Computed values

CsHBrCl in Ima2, #46 was studied in r²SCAN+rVV10, where its constant-volume specific heat capacity at 298 K equals 0.324 J g⁻¹ K⁻¹. Within r²SCAN+U, NaVF4 in P2_1/c, #14 is found to have a constant-volume specific heat capacity at 298 K of 0.835 J g⁻¹ K⁻¹. Cs2MnSe2 in Ibam, #72 was studied in r²SCAN+rVV10, where its constant-volume specific heat capacity at 298 K equals 0.254 J g⁻¹ K⁻¹. Within r²SCAN+rVV10, SrMn2Sb2 in P-3m1, #164 is found to have a constant-volume specific heat capacity at 298 K of 0.273 J g⁻¹ K⁻¹. CuInAl4Se8 in C2, #5 was studied in DFT-r2SCAN, where its constant-volume specific heat capacity at 298 K equals 0.348 J g⁻¹ K⁻¹. Within r²SCAN+U, NaTlNiF6 in P-31c, #163 is found to have a constant-volume specific heat capacity at 298 K of 0.489 J g⁻¹ K⁻¹. Within DFT-r2SCAN, Ga2O(PO4) in P-1, #2 is found to have a constant-volume specific heat capacity at 298 K of 0.539 J g⁻¹ K⁻¹. Within DFT-r2SCAN, Ga4As3P in P-43m, #215 is found to have a constant-volume specific heat capacity at 298 K of 0.342 J g⁻¹ K⁻¹. stillwellite-type PrGeBO5 in P31 was studied in DFT-r2SCAN, where its constant-volume specific heat capacity at 298 K equals 0.432 J g⁻¹ K⁻¹. Sr4Fe4O11 in Cmmm, #65 was studied in r²SCAN+U, where its constant-volume specific heat capacity at 298 K equals 0.516 J g⁻¹ K⁻¹. Within r²SCAN+rVV10, Ba2NBr in R-3m, #166 is found to have a constant-volume specific heat capacity at 298 K of 0.260 J g⁻¹ K⁻¹. CaAl2SiO6 in Cc was studied in DFT-r2SCAN, where its constant-volume specific heat capacity at 298 K equals 0.752 J g⁻¹ K⁻¹.